PtGaSi2 in R-3m by r2SCAN → unit-cell volume (hexagonal axes) 1710 Å³, number of formula units Z 24
In3Al3P5Bi in P3m1 by r2SCAN → unit-cell volume (12 atoms) 295.4 Å³
hexagonal HgO by PBE+D3(BJ) → unit-cell volume (Z = 3) 101.6 Å³
Cr4C3N in Pm-3m by r2SCAN (remark: not the ground state; doubtful) → unit-cell volume (Z = 1) 71.00 Å³